First-principles data

compound	symmetry	theory	result
orthorhombic Zr4C3O	Cmmm	r2SCAN	conventional cell volume (16 atoms) 205.1 Å³; volume per atom 12.82 Å³
monoclinic Ge5Si7	Cm	GFN1-xTB (tight binding)	volume of the conventional unit cell 550.2 Å³; number of atoms in the cell 24